Computed values

With PBEsol, we obtain for Co4Ge4Na3 (space group I-43m) a unit cell volume (Z = 2) of 361.0 Å³. With PBEsol, we obtain for 2H-barium cobaltate (space group P6_3/mmc) a unit cell volume of 127.1 Å³ and a number of atoms in the cell of 10. Calculations on NbSn2 (space group I4/mcm) with HSE06 yield a unit cell volume (Z = 4) of 266.1 Å³ and a volume per atom of 22.17 Å³. With r2SCAN+rVV10, we obtain for Ga8Bi3Sb5 (space group P-4) a unit cell volume (Z = 1) of 472.8 Å³ and a volume per atom of 29.55 Å³. Calculations on Al3Ir2Mg3Rh (space group P-62m) with HSE12s+SOC yield a unit cell volume of 137.6 Å³, a number of atoms in the cell of 9 and a volume per atom of 15.29 Å³. Calculations on ClF2Rb (space group R-3m) with PET-MAD-S 1.6 (machine-learned potential) yield a unit cell volume (hexagonal axes, Z = 3) of 311.6 Å³. With r²SCAN, we obtain for La2PdRu (space group Amm2) a unit cell volume of 195.4 Å³, a number of atoms in the cell of 8 and a volume per atom of 24.42 Å³. Calculations on selenious anhydride (space group Aea2) with r2SCAN+D3(BJ) (remark: doubtful) yield a unit cell volume of 190.2 Å³, a number of formula units Z of 4 and a volume per atom of 15.85 Å³.